Computed values

When MgCd$_{3}$Se$_{4}$ (Pmm2, no. 25) is calculated with r2SCAN+SOC, the volume of the conventional unit cell is 225.3 Å³, the number of formula units Z is 1 and the volume per atom is 28.16 Å³. We ran DFT-r2SCAN on IrRuNi$_{2}$Si$_{2}$ (P4mm, no. 99) (remark: doubtful: the cells may be in different spin or electronic states, so their differences needn't come from the stated change) and found that its cell volume V (6 atoms) is 73.39 Å³ and its volume per atom is 12.23 Å³.